{"compound": "TaW3SSe7", "space_group": "P3m1", "method": "GFN1-xTB (tight binding)", "unit-cell volume [Å³]": 221.0, "number of atoms in the cell": 12, "volume per atom [Å³]": 18.42}
{"compound": "1T-SnS2", "method": "PBE0", "cell volume [Å³]": 79.08, "number of atoms in the cell": 3}
{"compound": "γ-InSe", "space_group": "R3m", "method": "r2SCAN+rVV10", "cell volume (hexagonal axes, Z = 6) [Å³]": 353.3, "volume per atom [Å³]": 29.44}
{"compound": "rubidium-intercalated graphite (RbC8)", "method": "r²SCAN", "unit cell volume [Å³]": 959.8, "number of formula units Z": 8}
{"compound": "Ga2CdHg3S2Cl6", "space_group": "P-1", "method": "HSEsol", "cell volume [Å³]": 367.9, "number of formula units Z": 1}
{"compound": "Al3InSe4", "space_group": "P63mc", "method": "HSE06+D3(BJ)", "volume of the conventional unit cell [Å³]": 396.6, "number of formula units Z": 2}
{"compound": "HfPbS3", "space_group": "Pnma", "method": "r2SCAN+rVV10", "cell volume V [Å³]": 469.8, "number of atoms in the cell": 20}
{"compound": "Sm2Te3", "space_group": "Pnma", "method": "HSE06+D3", "cell volume V [Å³]": 595.2, "number of formula units Z": 4}
{"compound": "Ga2Nb3ZrC2", "space_group": "P3m1", "method": "r²SCAN", "volume of the conventional unit cell [Å³]": 120.0, "number of atoms in the cell": 8}
{"compound": "InAl2GaAs2P2", "space_group": "Pmm2", "method": "OFR2", "unit cell volume [Å³]": 180.8, "number of formula units Z": 1}
{"compound": "La3RhTe2", "space_group": "I4/mmm", "method": "HSE", "cell volume (Z = 2) [Å³]": 383.8}
{"compound": "Rb2NaBa2BiI4", "space_group": "P2/m", "method": "r²SCAN", "volume of the conventional unit cell (Z = 2) [Å³]": 968.2}
{"compound": "Bi2SnZnCs4Te2", "space_group": "P-4m2", "method": "HSE", "cell volume V (Z = 1) [Å³]": 428.4, "volume per atom [Å³]": 42.84}
{"compound": "Be2BaN2", "space_group": "I4/mcm", "method": "GGA-PBE", "volume of the conventional unit cell [Å³]": 271.6, "number of formula units Z": 4}
{"compound": "fluorite HfO2", "method": "GGA-PBEsol", "unit-cell volume [Å³]": 126.6, "number of formula units Z": 4}
{"compound": "Li3NaCl4", "space_group": "Pm-3m", "method": "PET-OMat-S (machine-learned potential)", "unit cell volume [Å³]": 150.4, "number of formula units Z": 1}
{"compound": "AgCsCl2", "space_group": "Cmcm", "method": "optB86b-vdW", "conventional cell volume (Z = 4) [Å³]": 466.6}
{"compound": "MoSi62As", "space_group": "R3m", "method": "r²SCAN", "unit cell volume (hexagonal axes) [Å³]": 3892, "number of atoms in the cell": 192}
{"compound": "Zn2CoMn", "space_group": "I4/mmm", "method": "r²SCAN", "cell volume (8 atoms) [Å³]": 102.2, "volume per atom [Å³]": 12.77}
{"compound": "Ti4TaCo5", "space_group": "P4/mmm", "method": "r²SCAN", "unit-cell volume (Z = 1) [Å³]": 135.8}
{"compound": "AuTi3C2 MAX phase", "method": "r²SCAN", "unit cell volume [Å³]": 151.8, "number of atoms in the cell": 12, "volume per atom [Å³]": 12.65}
{"compound": "InScN2", "space_group": "P3m1", "method": "PET-MAD-S 1.6 (machine-learned potential)", "unit cell volume [Å³]": 59.86, "number of formula units Z": 1}
{"compound": "NaLiFeO3", "space_group": "Fdd2", "method": "r2SCAN+U", "unit cell volume [Å³]": 934.1, "number of formula units Z": 16}
{"compound": "B2 NiTi", "space_group": "Pm-3m", "method": "GGA-PBE", "conventional cell volume (2 atoms) [Å³]": 27.25}
{"compound": "α-AlLiO2", "space_group": "R-3m", "method": "CHGNet 0.3.0+D3(BJ) (machine-learned potential)", "conventional cell volume (hexagonal axes, 12 atoms) [Å³]": 96.32}
{"compound": "PbSi2O6", "space_group": "P-31m", "method": "r2SCAN+rVV10", "cell volume V [Å³]": 86.76, "number of formula units Z": 1}
{"compound": "PtGeSe", "space_group": "P213", "method": "r²SCAN", "unit-cell volume [Å³]": 222.7, "number of atoms in the cell": 12}
{"compound": "SnZnO2", "space_group": "P4/nmm", "method": "LDA", "cell volume [Å³]": 113.6, "number of formula units Z": 2}
{"compound": "Ag3SbO3", "space_group": "R-3", "method": "r2SCAN+rVV10", "cell volume (hexagonal axes, Z = 6) [Å³]": 630.4, "volume per atom [Å³]": 15.01}
{"compound": "Al5PSb4", "space_group": "R3m", "method": "LAK", "unit cell volume (hexagonal axes) [Å³]": 859.2, "number of formula units Z": 3, "volume per atom [Å³]": 28.64}
{"compound": "FeMgCaLiO4", "space_group": "P21/m", "method": "r2SCAN+U+rVV10", "unit cell volume [Å³]": 197.1, "number of atoms in the cell": 16}
{"compound": "Ge2Sn2STe3", "space_group": "P4/mmm", "method": "GGA-PBEsol", "unit cell volume [Å³]": 214.6, "number of atoms in the cell": 8}